Simulation summary

[MACE-MPA-0 (machine-learned potential)] intermetallic Fe₄RhPd₂Ni [P4/mmm]: unit-cell volume (8 atoms) = 106.7 Å³
[MACE-MPA-0 (machine-learned potential)] intermetallic MgScRuCu [F4̄3m]: unit cell volume = 255.9 Å³, number of atoms in the cell = 16, volume per atom = 16.00 Å³
[DFT-PBEsol] Sr4AlGa3Ge4 [P-6m2]: unit cell volume = 292.0 Å³, number of atoms in the cell = 12
[rev-vdW-DF2] SnPt₂S₂Se₄ [P3m1]: cell volume = 194.1 Å³, number of atoms in the cell = 9, volume per atom = 21.56 Å³